Tl2Hg(SeO3)2 (R-3m)
functional: DFT (r2SCAN)
modulus of the oxygen nuclear quadrupole coupling e²Qq/h: 7.96 MHz
highest O NQR frequency: 2.35 MHz

P63/mmc WS2(0001) on P-3m1 SnS2(0001)
functional: r²SCAN+rVV10
ideal work of separation (W_sep): 0.27 J/m²
shortest nearest-neighbour distance across the interface: 3.41 angstrom
interfacial dipole: -0.03 eV

(30-1) Mg2TeSe surface (Cm), terminated by Mg over Mg2Te2Se2
functional: r²SCAN+rVV10
average surface formation energy: 0.54 J/m²
isotropic part of the mean tensile surface stress: 0.2 N/m

Rb2Cs2I3Br (Cm)
functional: hybrid DFT (HSE06)
calculated band gap: 4.57 eV

Sr2PdPtZn (Imm2)
functional: DFT (r2SCAN)
elastic tensor component C44: 22.2 GPa
elastic tensor component C55: 37.8 GPa
elastic tensor component C66: 22.6 GPa

(110) Al2CoFe surface (Fm-3m), 6.0 Å thick film
functional: HISS
remark: doubtful
vacuum work function: 4.36 eV

SrCaZn2Cl8 (I-4)
functional: DFT (r2SCAN)
ΔEf: -2.08 eV atom⁻¹

Cu3TlRb4F12 (Im-3m)
functional: r²SCAN+U
Cu 3d PDOS per atom integrated over occupied states: 9.1
centroid of the occupied Cu 3d PDOS (E_VBM = 0): -3.84 eV
F 2p PDOS per atom integrated over occupied states: 5.7
centroid of the occupied F 2p PDOS (E_VBM = 0): -3.75 eV

B5N3PAs (Imm2), +1.5% shear strain between [001] and [100]
functional: GFN1-xTB (tight binding)
wavenumber of the lowest-lying optical phonon at the Brillouin zone centre (negative if imaginary): 169.5 cm⁻¹

Al3TiTa4 (Fmmm)
functional: optPBE-vdW
ΔEf: -0.16 eV atom⁻¹

LiSbO3 (Pnna), at 300 K
functional: DFT (r2SCAN)
third- to second-order force ratio F3/F2 in percent at classical thermal displacements: 14
Γ_4ph as a percentage of Γ_total for heat-carrying phonons: 14
percent of lattice heat conduction due to interband phonon tunneling: 10

RuCrTaTi (P4mm)
functional: r²SCAN + SOC
total spin magnetisation (μ₀M_spin): 0.16 T